Simulation summary

Task: estimate the PBEsol result for Y4N2BrCl5 (space group Cm, No. 8).
Answer: static relative permittivity 9

Experimentally, CdS (P63mc) has a static permittivity of 9.02 (single crystal, 300 K, component for shear acoustic mode).
Task: estimate the PBEsol result for CdS (space group R3m) (remark: doubtful).
Answer: static relative permittivity 10